{"compound": "matlockite-type BaFI", "method": "PET-OMAD-S (machine-learned potential)", "volume of the unit cell (6 atoms) [Å³]": 167.9}
{"compound": "RhSbAs", "space_group": "P2₁/c", "method": "r²SCAN+rVV10", "volume of the unit cell [Å³]": 234.2, "number of atoms in the cell": 12}
{"compound": "InSbTe2", "space_group": "P4/mmm", "method": "PBEsol+D3(BJ)", "volume of the unit cell [Å³]": 114.1, "number of formula units Z": 1}
{"compound": "K3NbSeTe3", "space_group": "R3m", "method": "AM05", "volume of the unit cell (hexagonal axes, Z = 3) [Å³]": 902.2}
{"compound": "BaLaAuS₃", "space_group": "Cmcm", "method": "DFT-r2SCAN", "volume of the unit cell (24 atoms) [Å³]": 626.2}
{"compound": "ZrTiAu", "space_group": "I4mm", "method": "PET-OMat-S (machine-learned potential)", "volume of the unit cell (6 atoms) [Å³]": 115.2}
{"compound": "SrCaBi₄O₈", "space_group": "Cm", "method": "DFT (LDA)", "volume of the unit cell [Å³]": 453.7, "number of formula units Z": 2, "volume per atom [Å³]": 16.20}
{"compound": "Ti₃SnC₂ MAX phase", "space_group": "P6₃/mmc", "method": "r²SCAN+rVV10", "volume of the unit cell (12 atoms) [Å³]": 158.3}
{"compound": "ordered Zn₂PdGa₀.₅Al₀.₅", "space_group": "P6̄m2", "method": "DFT-PBEsol", "volume of the unit cell [Å³]": 121.6, "number of atoms in the cell": 8}
{"compound": "AgH₄YO₄", "space_group": "P2/m", "method": "SevenNet-l3i5+D3(BJ) (machine-learned potential)", "volume of the unit cell [Å³]": 105.9, "number of atoms in the cell": 10}
{"compound": "NaIn", "space_group": "Pm-3m", "method": "MACE-MPA-0 (machine-learned potential)", "volume of the unit cell [Å³]": 55.39, "number of formula units Z": 1}
{"compound": "Cs₂NaAu₃Bi₂", "space_group": "R3m", "method": "r²SCAN+rVV10", "volume of the unit cell (hexagonal axes) [Å³]": 794.4, "number of formula units Z": 3, "volume per atom [Å³]": 33.10}
{"compound": "Zr3Ti3GaBiSb", "space_group": "P-6", "method": "rSCAN", "volume of the unit cell [Å³]": 182.6, "number of atoms in the cell": 9, "volume per atom [Å³]": 20.29}
{"compound": "ordered Zn₀.₂₅Hg₀.₂₅Cd₀.₅Te", "space_group": "C2", "method": "DFT-PBEsol", "volume of the unit cell (16 atoms) [Å³]": 521.6, "volume per atom [Å³]": 32.60}
{"compound": "ordered Si₀.₅Sn₀.₅O₂", "space_group": "Cmmm", "method": "DFT-r2SCAN", "volume of the unit cell [Å³]": 118.2, "number of atoms in the cell": 12}
{"compound": "SrMgH4", "space_group": "Cmc21", "method": "r²SCANh", "volume of the unit cell (Z = 4) [Å³]": 296.9}
{"compound": "AuIn2", "space_group": "Fm-3m", "method": "DFT-r2SCAN", "volume of the unit cell (12 atoms) [Å³]": 284.2}
{"compound": "LaY₄", "space_group": "I4/m", "method": "DFT-PBEsol", "volume of the unit cell [Å³]": 317.0, "number of formula units Z": 2}
{"compound": "SnIn₂Se₂Te₂", "space_group": "R3m", "method": "rVV10", "volume of the unit cell (hexagonal axes, Z = 3) [Å³]": 625.8, "volume per atom [Å³]": 29.80}
{"compound": "Sn6SeTe5", "space_group": "C2/m", "method": "PET-OMAD-S (machine-learned potential)", "volume of the unit cell [Å³]": 724.0, "number of atoms in the cell": 24}
{"compound": "α-manganese selenide", "space_group": "Fm3̄m", "method": "DFT-HSE06", "volume of the unit cell [Å³]": 162.6, "number of formula units Z": 4, "volume per atom [Å³]": 20.32}
{"compound": "KNbWO₆", "space_group": "Pmn2₁", "method": "DFT-PBEsol", "volume of the unit cell (18 atoms) [Å³]": 241.0, "volume per atom [Å³]": 13.39}
{"compound": "titanium carbide", "space_group": "P6₃/mmc", "method": "SCAN", "volume of the unit cell (4 atoms) [Å³]": 42.83}
{"compound": "RbSn₂Br₅", "space_group": "I4/mcm", "method": "MS2", "volume of the unit cell (32 atoms) [Å³]": 1053}